DFT results

formula	space group	method	remark	result
TiWCo2Ge2	I-42d	r2SCAN	-	magnetic moment 0.00 μB/formula unit
MAX-phase Ti2GeC	-	r2SCAN	-	total magnetic moment 0.00 μB per formula unit
Sr2PbO4	Pbam	r2SCAN	-	total spin moment 0.00 μB/formula unit
CsGa2Ge3SiTe2	Amm2	r2SCAN	-	magnetic moment 0.00 μB per formula unit
SrIrO3	Cmcm	r2SCAN	-	magnetic moment 0.00 μB per formula unit
BiGa(BO3)2	R-3	PBE	-	net magnetic moment per formula unit 0.00 μB
InZr3N5	P63mc	r2SCAN	-	magnetic moment per formula unit 0.00 μB
MgHfO3	R3c	PBE	-	total spin moment 0.00 μB/formula unit
CeAu4ZnGa	P42/mmc	LDA	another spin order may be lower	net magnetic moment per formula unit 0.53 μB
Re2Zn	P63/mmc	r2SCAN	-	net magnetic moment 0.00 μB/formula unit
Li2SiTe3	Cmc21	r2SCAN+rVV10	-	magnetic moment per formula unit 0.00 μB
PtVO4	I41md	r2SCAN	-	net moment 0.00 μB per formula unit
alpha-Mg3Bi2	P-3m1	r2SCAN	-	magnetic moment 0.00 μB/formula unit
Dy3Te2S3	C2/m	r2SCAN	4f moments left out	magnetic moment 0.00 μB/formula unit
Heusler Co2FeIn	Fm-3m	LDA	-	net magnetic moment 5.24 μB per formula unit
FeRh4SnGe2	Pbam	PBE	another spin order may be lower	magnetic moment 2.66 μB per formula unit
Ac5GaTe4	I4/m	r2SCAN+rVV10	-	magnetic moment per formula unit 0.00 μB
ErCoSi	P4/nmm	PBEsol	other calculations of this phase find no net moment	total magnetic moment per formula unit 2.57 μB
FeC2N2S2	C2/m	PBEsol	other calculations of this phase find no net moment	total spin moment 3.94 μB per formula unit
NiPtBr6	R-3	HSEsol	not the ground state	magnetic moment 2.0 μB/formula unit
GdRh3B	Pm-3m	r2SCAN	-	total magnetic moment 6.33 μB per formula unit
Fe2WO6	I41/amd	PBE	-	net moment per formula unit 0.00 μB
Ba4Bi3CuO12	I4/mmm	r2SCAN+U	-	net magnetic moment 0.43 μB per formula unit
NdPtSiF	P4/nmm	r2SCAN	4f moments left out	net moment 0.00 μB/formula unit